DFT results

formula & space group & theory & result \\
\hline
ordered AgGa$_{0.5}$Al$_{0.5}$Se$_{2}$ & I$\bar{4}$ & r2SCAN+rVV10 & rate of change of the band gap with pressure 50.5 meV/GPa; calculated derivative of the band gap with respect to ln V -3.09 eV; calculated direct-gap volume deformation potential a$_{V}$ -3.09 eV; B 61.3 GPa \\
Ba$_{2}$CuWO$_{6}$ & C2/m & r²SCAN & rate of change of the band gap with pressure -25.8 meV/GPa; calculated derivative of the band gap with respect to ln V 2.80 eV; d(log moment)/d(log volume) 0.11; B 108 GPa \\
CsCo(SO4)2 & P-1 & r2SCAN+U & rate of change of the band gap with pressure -4.7 meV/GPa; calculated derivative of the band gap with respect to ln V 0.14 eV; calculated direct-gap volume deformation potential a$_{V}$ 0.16 eV; d(log moment)/d(log volume) -0.02; B 29.2 GPa \\
LaSbO$_{3}$ & P2$_{1}$/m & r2SCAN+rVV10 & rate of change of the band gap with pressure -470 meV/GPa; calculated derivative of the band gap with respect to ln V 21.2 eV; calculated direct-gap volume deformation potential a$_{V}$ 19.1 eV; B 45.2 GPa \\
C13H7CdNO5 & P-1 & r2SCAN+rVV10 & rate of change of the band gap with pressure -40.0 meV/GPa; calculated derivative of the band gap with respect to ln V 0.55 eV; calculated direct-gap volume deformation potential a$_{V}$ 0.14 eV; B 13.7 GPa \\
BaY$_{2}$Se$_{4}$ & Cmcm & r2SCAN+rVV10 & rate of change of the band gap with pressure -53.6 meV/GPa; calculated derivative of the band gap with respect to ln V 3.04 eV; calculated direct-gap volume deformation potential a$_{V}$ 2.84 eV; B 56.8 GPa \\
SO2Cl2 & Fdd2 & r2SCAN+rVV10 & rate of change of the band gap with pressure -0.5 meV/GPa; calculated derivative of the band gap with respect to ln V 0.01 eV; calculated direct-gap volume deformation potential a$_{V}$ 0.00 eV; B 10.4 GPa \\
K2TiHF7 & P21/m & r²SCAN & rate of change of the band gap with pressure 16.9 meV/GPa; calculated derivative of the band gap with respect to ln V -0.34 eV; calculated direct-gap volume deformation potential a$_{V}$ -0.28 eV; B 19.8 GPa \\
Ba$_{4}$InSbO$_{8}$ & Cmmm & r²SCAN & rate of change of the band gap with pressure 60.4 meV/GPa; calculated derivative of the band gap with respect to ln V -6.32 eV; calculated direct-gap volume deformation potential a$_{V}$ -6.85 eV; B 105 GPa \\
BaZn(CO$_{3}$)F$_{2}$ & P6$_{3}$/m & r²SCAN & rate of change of the band gap with pressure 64.8 meV/GPa; calculated derivative of the band gap with respect to ln V -4.28 eV; calculated direct-gap volume deformation potential a$_{V}$ -4.03 eV; B 66.0 GPa \\
Sr$_{2}$CaSbN & P4/mmm & r2SCAN+rVV10 & rate of change of the band gap with pressure -33.3 meV/GPa; calculated derivative of the band gap with respect to ln V 1.84 eV; calculated direct-gap volume deformation potential a$_{V}$ 1.84 eV; B 55.4 GPa \\